MACE-MPA-0 (machine-learned potential) run on cubic Na2OsBr6 [Fm-3m, No. 225] finished: volume of the conventional unit cell = 1139 Å³, number of formula units Z = 4
PBEsol run on Ga2AlBSb4 [Cm] finished: volume of the conventional unit cell = 412.6 Å³, number of formula units Z = 2
r2SCAN run on monoclinic Hf2ON2 [C2/c, No. 15] finished: volume of the conventional unit cell = 751.2 Å³, number of formula units Z = 12, volume per atom = 12.52 Å³
PBEsol run on trigonal SnSiGe2 [P3m1, No. 156] finished: volume of the conventional unit cell = 298.2 Å³, number of formula units Z = 3
HISS run on monoclinic GdSbO4 [P2/c, No. 13] finished: volume of the conventional unit cell (Z = 2) = 153.3 Å³, volume per atom = 12.78 Å³
rev-vdW-DF2 run on ZnInN [P4/nmm] finished: volume of the conventional unit cell (6 atoms) = 93.72 Å³
r²SCAN+rVV10 run on monoclinic PtTaF6 [C2/m, No. 12] finished: volume of the conventional unit cell = 229.9 Å³, number of formula units Z = 2
BEEF-vdW run on tetragonal Nb2CoIr [P4/mmm, No. 123] finished: volume of the conventional unit cell (4 atoms) = 60.95 Å³
TM run on rhombohedral Rh2Pt3 [R-3m, No. 166] finished: volume of the conventional unit cell (hexagonal axes, 15 atoms) = 218.1 Å³, volume per atom = 14.54 Å³
rev-vdW-DF2 run on rhombohedral Al2Ga3N3P2 [R3m, No. 160] finished: volume of the conventional unit cell (hexagonal axes) = 443.8 Å³, number of formula units Z = 3
PBEsol run on Ba2Co3O5 [Immm] finished: volume of the conventional unit cell (20 atoms) = 261.2 Å³
rev-vdW-DF2 run on trigonal TePBr [P3m1, No. 156] finished: volume of the conventional unit cell (3 atoms) = 79.61 Å³
HISS+SOC run on monoclinic Cr6C5 [C2/m, No. 12] finished: volume of the conventional unit cell (Z = 2) = 195.4 Å³
r2SCAN run on Li3CaLuSiN4 [P21/m] finished: volume of the conventional unit cell (20 atoms) = 215.0 Å³
CHGNet 0.3.0 (machine-learned potential) run on trigonal AlBN2 [P3m1, No. 156] finished: volume of the conventional unit cell = 32.85 Å³, number of atoms in the cell = 4
LDA run on cubic InTlH6 [Fm-3m, No. 225] finished: volume of the conventional unit cell = 455.4 Å³, number of atoms in the cell = 32, volume per atom = 14.23 Å³